We ran PBEsol+D3(BJ)+U on Cu2GaAlS4 in C2 (remark: doubtful: it includes the strain energy of another functional's geometry) and found that its total energy with respect to the I-42m-ordered phase is -9.976 meV/atom.
We ran a dielectric-dependent hybrid with spin–orbit coupling on a La0.5Bi0.5Sc0.5In0.5O3/potassium tantalate heterostructure (substrate: KTaO3(001)) (remark: this method failed a lab check: barrier for electrons) and found that its electron barrier from La0.5Bi0.5Sc0.5In0.5O3 into KTaO3 is -1.163 eV.
When 33R-silicon carbide (+1.5% biaxial strain in the (0001) plane) is calculated with MEAM (force field), the strain energy per atom is 8.412 meV/atom and the average in-plane stress (tensile positive) is 8.507 GPa.
We ran r2SCAN on La2MnCuAs2O2 in P-4m2 and found that its modulus of the manganese nuclear quadrupole coupling e²Qq/h is 14.9 MHz, its frequency of the uppermost Mn NQR line is 4.48 MHz, its electric field gradient (EFG) Vzz at copper nuclei is 1.32 ×10²¹ V/m², its (Vxx − Vyy)/Vzz at the Cu site is 0.00, its modulus of the copper nuclear quadrupole coupling e²Qq/h is 7.03 MHz and its frequency of the uppermost Cu NQR line is 3.52 MHz.